DFT results

Task: estimate the r2SCAN+rVV10 shifted to the HSE06 gap result for C6H8O6U (space group P-1).
Answer: absorption threshold for vertical transitions at α = 1 μm⁻¹ 4.72 eV, calculated E_onset − E_g 0.04 eV, absorption threshold for vertical transitions at α = 10 μm⁻¹ 4.97 eV, direct-transition absorption coefficient α(589 nm) 0.00 per μm and photovoltaic efficiency limit of a 0.5 μm film from direct optical transitions 0.0 %

Q: What does rVV10 give for a two-dimensional crystal of Hf3VS4Se4 (space group Pm) (2-layer)?
A: The cleaving energy is 0.4 J/m².

Q: What does DFT (r2SCAN) give for NpSi3 (space group Pm-3m)?
A: The Drude plasma energy ħΩ_p is 3.17 eV, the √⟨v_F²⟩ is 3.64 ×10⁵ m/s and the ρλ is 19.1 ×10⁻¹⁶ Ω m².

Task: estimate the DFT (r2SCAN) result for Mn2BeC (space group R-3m).
Answer: formation energy per atom 0.0 eV/atom